α-quartz SiO2 (No. 154), O_i–O_i center by DFT-r2SCAN → binding energy (positive if they attract) (O_i(0) + O_i(+1) → O_i–O_i(+1)) 2.14 eV, binding energy (positive if they attract) (O_i(0) + O_i(0) → O_i–O_i(0)) 2.07 eV, binding energy (positive if they attract) (O_i(-1) + O_i(0) → O_i–O_i(-1)) 1.78 eV, binding energy (positive if they attract) (O_i(-1) + O_i(-1) → O_i–O_i(-2)) 0.55 eV
hexagonal V3S4(0001) surface (No. 176), outermost layer V3S4, subsurface V3S4 by DFT-r2SCAN → tensile surface stress averaged over directions 0.0 N/m
hexagonal Hf4SiC2P (No. 187) by DFT-r2SCAN → volume 15.3 Å³ per atom
cubic K3SbS3 (No. 198) by r2SCAN+rVV10 → shear modulus 11 GPa, Young's modulus 27 GPa
Ca2MgCu (Cmcm) by DFT-r2SCAN → quadrupole coupling size (Mg) 1.78 MHz, highest NQR line (Mg) 0.485 MHz, field gradient Vzz (Cu) 1.24 ×10²¹ V/m², field gradient's asymmetry (Cu) 0.87, quadrupole coupling size (Cu) 6.61 MHz, highest NQR line (Cu) 3.69 MHz
CrMnCo2 (I4/mmm) by DFT-r2SCAN → states at the Fermi level 0.74 per eV per atom
rhombohedral Mg4PdPt2Ag(01-12) surface (No. 166), outermost layer a half layer of PdAg, subsurface 2 Mg by DFT-r2SCAN → work function 3.84 eV
orthorhombic ordered CdTe0.75Se0.25 (No. 25), Te_i by r2SCAN+rVV10 with HSE06 band edges → zero phonon line (electron capture at charge +1) 1.23 eV, relaxation energy (electron capture at charge +1) 0.25 eV, mean phonon energy (electron capture at charge +1) 15 meV, lower bound on the Huang Rhys factor (electron capture at charge +1) 16.9, classical barrier to nonradiative capture (electron capture at charge +1) 0.98 eV, emission peak if radiative (electron capture at charge +1) 0.98 eV
tetragonal Rh4Al (No. 87) by DFT-r2SCAN → mean interband ε2 from 800 to 2500 nm 89
monoclinic Hf2ON2 (No. 14) by DFT-r2SCAN → cohesive energy with spin-orbit coupling 7.26 eV/atom
YMoF6 (R-3) by r2SCAN+U → formation energy -3.60 eV per atom
chalcopyrite AgInS2, Sn_In, at the allowed chemical potentials that minimize its formation energy by r2SCAN with HSE06 band edges (remark: further charges may be stable) → formation energy with Fermi level at valence band top (charge +1) -0.62 eV, formation energy with Fermi level at valence band top (charge -1) 2.55 eV
wolframite-type InNbO4, -1.6% [100] uniaxial strain by DFT-PBEsol → energy relative to the unstrained cell 1.355 meV/atom, uniaxial stress, positive in tension -2.109 GPa
orthorhombic AuVO3 (No. 74) by DD-r2SCANH with spin-orbit coupling → calculated band gap 1.85 eV
CaLa2HfO6 (R3) by DFT-r2SCAN → quadrupole coupling size (Hf) 604 MHz, highest NQR line (Hf) 129 MHz
tetragonal V4Al5 (No. 139) by DFT-r2SCAN → volume 14.7 Å³ per atom